First-principles data

According to PBEsol with the coupling to phonons, Sc2TaMoC4 (R-3m) has a Sommerfeld coefficient of 12.48 mJ/(mol K²).
According to PBEsol, Cd2SSe (P-4m2) has a ΘD (elastic) of 197.7 K.
According to LDA, AsPI6 (R3) has a direction-averaged hole mass mh (harmonic mean) of 0.819 m0, a Hill shear modulus of 11.62 GPa, a Young's modulus E in the Hill approximation of 28.91 GPa, an ω_max(Γ) of the simulation cell of 254.2 1/cm, an enthalpy of mixing ΔH_mix from the R-3 end members PI3 and AsI3 of 1.175 meV per atom and a νH of 0.244.
According to r2SCAN, NaAg2AlF6 (R-3) has an ε∞ (r2SCAN) of 2.46.
According to PET-OMat-S (machine-learned potential), TiTaWC3 (I4mm) has a lowest optical phonon frequency at Γ (imaginary shown as negative) of 109.0 1/cm.
At the VASP (PBEsol with hybrid band edges) level, GaSb doped to 10^18.95 cm⁻³ with zinc and grown at 600 °C with the anion chemical potential a fraction 0.5 of the way from the anion-poor to the anion-rich limit (remark: in holes, at the solubility limit) shows a common logarithm of the doping limit per cubic centimetre of 20.22.
According to r2SCAN, Cu2IrO3 (C2/m) has a highest magnetic moment on any atom of 0.74 Bohr magnetons, a magnetization of 0.16 T, a magnitude of the spin polarisation P at the Fermi energy of 87 % and a ferromagnetic stabilization energy relative to the lowest competing magnetic order of 17 meV per magnetic atom.
At the r2SCAN+D3(BJ)-ATM level, ZrSnHf2Si4O16 (Immm) (-1.2% biaxial strain in the (001) plane) shows an atomic volume of 10 Å3/atom.